Simulation summary

r2SCAN meta-GGA run on Ga1 Mg1 Nd1 [P6̄2m, No. 189] finished: plasmonic quality −ε1/ε2 at 633 nm = 0.09, sunlight absorbed by an opaque piece = 41 %, daylight through a 10 nm film = 19 %, width of hyperbolic range = 0.00 eV, mean interband ε2 from 800 to 2500 nm = 37
DFT (PBEsol) run on S2 Sc2 Se2 Sr1 [Cccm, No. 66] finished: electron effective mass = 0.79 m_e
r2SCAN meta-GGA run on schaurteite (Ca₃Ge(SO₄)₂(OH)₆·3H₂O) finished: rms displacement along one axis at 0 K (Ca) = 0.050 Å, rms displacement along one axis at 0 K (Ge) = 0.037 Å, rms displacement along one axis at 0 K (H) = 0.140 Å, rms displacement along one axis at 0 K (S) = 0.043 Å, rms displacement along one axis at 0 K (O) = 0.065 Å
r2SCAN meta-GGA run on BaSr2Au2 [P21/m] finished: width of hyperbolic range = 0.00 eV, mean interband ε2 from 800 to 2500 nm = 28
DFT (PBEsol) run on Cd3HgZn3Te7 [R3m] finished: lowest optical phonon at the zone centre (negative if imaginary) = 16.26 cm⁻¹
r2SCAN meta-GGA run on Ca1 Ir2 Sc1 Ta1 [I4̄m2, No. 119] finished: absorption of a small sphere in water (400 to 700 nm) = 16 μm²/μm³, absorption of a small sphere in water (700 to 1350 nm) = 7.1 μm²/μm³
r2SCAN meta-GGA run on Ca2YP [P4mm] finished: volume = 33.3 Å³/atom
r2SCAN meta-GGA run on Co1 Hf1 Zr2 [Pnma, No. 62] finished: states at the Fermi level per eV per atom of its element (Hf 5d) = 1.06, states at the Fermi level per eV per atom of its element (Zr 4d) = 1.14, states at the Fermi level per eV per atom of its element (Co 3d) = 0.69
r2SCAN+rVV10 run on Li(100) [Im3̄m] deposited on PdGe(101) [Pnma] finished: work of separation = 2.13 J/m², shortest distance across = 2.46 Å, contact potential = -1.79 eV
PBEsol+DMFT run on Ag2 Co1 Sc3 [P4/mmm, No. 123] finished: largest lasting moment of a d shell in the paramagnet = 0.345 μB, largest instantaneous moment of a d shell = 1.462 μB, mass enhancement of the quasiparticles = 1.219
r2SCAN meta-GGA run on Ca1 Ga3 In1 [Pmn2₁, No. 31] finished: colour CIELAB (L*) = 86, colour CIELAB (a*) = -2, colour CIELAB (b*) = 2, colour CIELAB (C*) = 3
r2SCAN meta-GGA run on LaPdIn5 [P4/mmm], (100) surface, ending in LaPdIn2 over 3 In and, on the other side, ending in 3 In over LaPdIn2 finished: mean surface energy = 0.77 J/m², mean tensile surface stress averaged over directions = 1.3 N/m
DFT (PBEsol) run on MgZn3TeSe3 [Cm] finished: calculated band gap = 0.90 eV
r2SCAN meta-GGA run on C3 In1 Ti4 [P6₃/mmc, No. 194] finished: resistivity times mean free path along worst axis = 57.6 ×10⁻¹⁶ Ω m²
r2SCAN+rVV10 run on Cs3InAs2 [Pbca], temperature: 300 finished: lattice thermal conductivity in its best direction at 300 K by the Boltzmann equation in r2SCAN = 0.25 W/(m K), mean lattice thermal conductivity with one isotope of each element at 300 K by the Boltzmann equation in r2SCAN = 0.24 W/(m K), share of the heat-carrying phonons' scattering that is by four-phonon collisions at 300 K by the Boltzmann equation in r2SCAN = 14.0 %, free path beyond which half of the heat is carried at 300 K by the Boltzmann equation in r2SCAN = 8.6 nm, lattice thermal conductivity along a at 300 K by the Boltzmann equation in r2SCAN = 0.22 W/(m K), lattice thermal conductivity along b at 300 K by the Boltzmann equation in r2SCAN = 0.25 W/(m K)
r2SCAN meta-GGA run on Ge2 Ru3 Sc3 Si1 [P6̄2m, No. 189] finished: states at the Fermi level = 0.24 per eV per atom
r2SCAN meta-GGA run on C2 Ga2 Mn3 Nb1 [P3m1, No. 156] finished: formation energy = -0.23 eV/atom
r2SCAN with HSE06 band edges run on O6 Sc2 W1 [P4₂/mnm, No. 136], Va_W center finished: unpaired electrons (charge +2) = 0.00, unpaired electrons (charge +1) = 1, unpaired electrons (charge 0) = 0.00, unpaired electrons (charge -1) = 1, unpaired electrons (charge -2) = 0.00, unpaired electrons (charge -4) = 0.00
r2SCAN + SOC run on Ag1 Fe1 Pd6 [P4/mmm, No. 123] finished: magnetic anisotropy energy = -0.23 meV per magnetic atom, spin magnetisation = 0.50 T
r2SCAN+rVV10 run on 1T-stannic sulfide finished: magnetic moment = 0.00 μB/atom
r2SCAN+rVV10 run on Fm-3m VH2(110) on Pnma MoO3(100) finished: shortest distance across = 1.61 Å, interface dipole = -2.65 eV
HSE06 hybrid DFT run on Ca1 N1 Pt1 [P4₂/mmc, No. 131] finished: calculated band gap = 0.00 eV
HSE06 hybrid DFT run on Mn9 O16 Zn3 [P4̄m2, No. 115] finished: formation energy = -1.88 eV/atom
r2SCAN+rVV10 run on ordered BaTe₀.₇₅S₀.₂₅ [P2/c, No. 13] finished: electrons per atom (filled shells, S 3p) = 5.5, band centre from the valence band top (filled shells, S 3p) = -1.38 eV
r2SCAN meta-GGA run on Al1 Cr4 W1 [F4̄3m, No. 216] finished: lattice constant a = 6.720 Å, density = 9.165 g/cm³, mean distance to the nearest neighbour = 2.509 Å
r2SCAN meta-GGA run on Sr3Ni2 [Cmmm] finished: formation energy = 0.06 eV/atom
LDA+SOC run on zinc telluride (ZnTe) [F4̄3m, No. 216], uniaxial strain ∥ [111]: +0.5% finished: energy relative to the unstrained cell = 0.181 meV/atom, uniaxial stress, positive in tension = 0.435 GPa
r2SCAN+rVV10 with HSE06 band edges run on Be2 Mg1 Te3 [Cc, No. 9], Li_Be center, Wyckoff position 4a at (0.5, 0.24, 0.99), chemical potentials most favourable to the defect finished: formation energy with Fermi level at valence band top (charge 0) = 1.20 eV, formation energy with Fermi level at valence band top (charge -1) = 1.29 eV
r2SCAN+U run on CoWO3(BO3) [P-3] finished: magnetic moment = 0.00 μB/atom
r2SCAN meta-GGA run on CaAg3Al2 [P6/mmm] finished: formation energy = -0.24 eV/atom
DFT (PBEsol) run on ordered Hg₀.₅Zn₀.₅Te₀.₂₅S₀.₇₅ [Cm, No. 8] finished: lowest optical phonon at the zone centre (negative if imaginary) = 20.67 cm⁻¹
r2SCAN meta-GGA run on Al1 Au1 Tb1 [Pnma, No. 62] finished: unscreened plasma energy of free electrons = 3.52 eV, least unscreened plasma energy over polarisations = 2.75 eV, lowest plasmon = 13.62 eV, plasmonic quality −ε1/ε2 at 633 nm = 0.26, sunlight absorbed by an opaque piece = 42 %, daylight through a 10 nm film = 32 %